Computed values

r2SCAN+rVV10 run on hexagonal GdDyH2I4 (P-6m2) finished: enthalpy of formation = -1.40 eV per atom
r2SCAN run on LaCu3In2 (Cmmm) finished: CIELAB lightness L* = 80, a* = 1, CIELAB b* = 7, metric chroma C*ab = 7
r2SCAN+rVV10 run on CH4EuNaO7P2 (P21/c) finished: E_above_hull = 64 meV atom⁻¹, atomization energy per atom = 4.90 eV per atom, density ρ = 3.67 g/cm^3
r2SCAN + SOC run on tetragonal K5Te3 (I4/m) (remark: The undoped crystal's own electrons and holes change the coefficient by 10 μV/K or more up to 10¹⁹ per cm³ at 300 K, up to 10²¹ at 600 K and up to 10²¹ at 900 K, and the second set's often at heavier doping and lower temperature too. Those values, of which some even have their sign reversed, hang on the gap, and on giving electrons and holes the same relaxation time. r2SCAN usually makes a gap too narrow. HSE06 gives these bands a gap of 0.75 eV; The holes are so heavy that they may hop rather than move in bands, which the calculation assumes) finished: intrinsic Seebeck coefficient at 300 K = -569 uV/K, intrinsic Seebeck coefficient at 600 K = -303 uV/K, intrinsic Seebeck coefficient at 900 K = -211 uV/K
r2SCAN run on hexagonal NaSm3SiS7 (P63) (remark: 4f levels left out) finished: E_above_hull = 24 meV atom⁻¹, density ρ = 4.71 g/cm^3; vs measured: density 4.935 g/cm³ (hexagonal, single crystal, X-ray density)
r2SCAN+rVV10 with HSE06 band edges run on I4/mmm VNi3(112) on P-3m1 HfS2(0001) (remark: this method failed a lab check: a barrier's change between two metals on one substrate) finished: electron barrier height = 0.222 eV, hole barrier height = 1.62 eV
SevenNet-l3i5+D3(BJ) (machine-learned potential) run on tetragonal LaBiO2I2 (P4mm) finished: Voigt–Reuss–Hill shear modulus = 17.20 GPa, Young's modulus (Voigt–Reuss–Hill average) = 42.96 GPa, c11 = 91.45 GPa, c12 = 28.73 GPa, c13 = 13.97 GPa, c33 = 23.14 GPa
r2SCAN run on tetragonal TaVMo (P4/nmm) finished: enthalpy of formation = -0.09 eV per atom